Computed values

r2SCAN+U predicts that Ni4Cu3YO12 (space group No. 204) has a σ_abs/V for a small spherical nanoparticle in water at λ = 400–700 nm of 20 μm²/μm³ and a σ_abs/V for a small spherical nanoparticle in water at λ = 700–1350 nm of 12 μm²/μm³.